Calculated properties

1. ZnH2C4O4 (C2/c): r2SCAN + SOC r2SCAN Eg w/ SOC 3.48 eV
2. Ga4Zr3 (Cmcm): DFT-r2SCAN unscreened Drude plasma energy 3.28 eV, smallest eigenvalue of the unscreened plasma frequency tensor 3.19 eV, ħω of the lowest plasmon 15.77 eV, opaque-surface solar absorptance α_sol 49 %, daylight transmittance of a 10 nm film 26 %, spectral width of the indefinite-permittivity range 0.00 eV
3. Sc3YO6 (Ia-3): an independent-particle absorption spectrum (r2SCAN, shifted to HSE06's gap) theoretical absorption onset relative to the band gap 0.69 eV
4. MgAg2P2S6 (C2/c): DFT-r2SCAN elastic stiffness C11 108 GPa, elastic stiffness C12 44.6 GPa, elastic stiffness C13 8.9 GPa, elastic stiffness C22 111 GPa, elastic stiffness C23 8.0 GPa, elastic stiffness C33 24.3 GPa
5. ordered BeTe0.25S0.75 (Pm): DFT-HSE06 theoretical energy band gap 2.48 eV
6. BiF2Cl (Cmcm), (001) surface plane, 10.8 Å thick film: HSEsol theoretical energy band gap 4.44 eV
7. Sc2InGaN4 (P2/m): rev-vdW-DF2 theoretical minimum direct energy gap 1.796 eV
8. MgO(100)/SrAu2O4(101): r2SCAN+rVV10 ideal work of separation 0.815 J m-2, minimum interfacial distance 2.05 Å, interface dipole (ID) -0.0382 eV
9. plutonium oxyfluoride (P4/nmm): r2SCAN and HSE06 ν of the strongest IR band 290 cm⁻¹, intensity of the strongest IR band 1309 km/mol, total infrared intensity 1751 km/mol, highest LO frequency of the IR-active modes 527 cm⁻¹
10. AlGd3O (Pm-3m): DFT-r2SCAN interband imaginary permittivity ε″ at 3 eV 10, interband imaginary permittivity ε″ at 5 eV 5.5
11. NiMgSi2O6 (C2/c): r2SCAN+U theoretical volume deformation potential of the minimum direct band gap -2.20 eV, logarithmic volume derivative of the magnetic moment 0.00, inverse volume compressibility 124 GPa
12. Ag3Sn6As (P2/m): DFT-r2SCAN formation energy per atom 0.04 eV/atom
13. Pd5Mn2Mg (I4/mmm): DFT-r2SCAN magnetization M 0.00 μB/atom
14. Cr3LiO8 (C2/m): DFT-HSE06 theoretical direct band gap 3.22 eV
15. OsCoY (Imma): DFT-r2SCAN mean atomic volume 16.9 Å³/atom
16. FrDyCdSe3 (Cmcm): DFT-HSE06 (remark: 4f levels left out) theoretical direct band gap 2.96 eV, theoretical band-gap energy (incl. SOC) 2.83 eV, theoretical direct gap Eg,dir with spin-orbit coupling included 2.83 eV
17. Rh5FeTi2 (Pbam): DFT-r2SCAN electron occupation of the 3d subshell per titanium atom 2.7, band center ε_3d − EF of occupied Ti states -2.65 eV, electron occupation of the 3d subshell per iron atom 6.4, band center ε_3d − EF of occupied Fe states -3.77 eV, electron occupation of the 4d subshell per rhodium atom 8.3, band center ε_4d − EF of occupied Rh states -2.94 eV
18. Rh2TbSi2 (I4/mmm): DFT-r2SCAN interband imaginary permittivity ε″ at 3 eV 9.6, interband imaginary permittivity ε″ at 5 eV 6.9
19. Zr4Lu (I4/m): DFT-PBEsol (remark: without LO-TO splitting) highest-frequency Γ mode without LO–TO splitting 152 cm⁻¹
20. Ti3Se3S (Cm): r2SCAN+rVV10 crystallographic density Dx 5.16 g/cm^3, energy above the convex hull of competing phases 49 meV per atom, cohesion energy 5.13 eV/atom, Fermi-level density of states 0.44 per eV per atom
21. gold monochloride (I41/amd), missing chlorine atom (v_Cl), in equilibrium with the host's decomposition products: r2SCAN+rVV10 with HSE06 band edges E_form at the VBM (q = +1) 1.70 eV, E_form at the VBM (q = 0) 1.84 eV, E_form at the VBM (q = -1) 2.83 eV
22. Pd5RhFe2 (Pbam): r2SCAN + SOC net spin magnetization 0.99 T
23. AlIrPa (P-62m): DFT-r2SCAN R at λ = 450 nm 45 %, R at λ = 550 nm 48 %, R at λ = 633 nm 52 %, R at λ = 650 nm 52 %
24. FeCrV2 (Fm-3m): AM05 near-Fermi-level density of states (DOS, window half-width ≈ 0.2 eV) 0.517 states/eV per atom, mean magnitude of the group velocity on the Fermi surface 2.779 10⁵ m/s